DFT results

Crystal, Symmetry, Method, Mean altermagnetic splitting in HSE06 [eV]
NaNiO2, Cc, a test of r2SCAN+U's magnetic order (no splitting calculated), 0.000